crystal; symmetry; method; birefringence at the HSE06 level; refractive index n (HSE06)
BaClF3Zn; #36; HSE06, on the structure from r2SCAN, of the electrons alone, at long wavelengths; 0.059; 1.620
HfLi2O3; #65; HSE06, on the structure from r2SCAN, of the electrons alone, at long wavelengths; 0.227; 1.839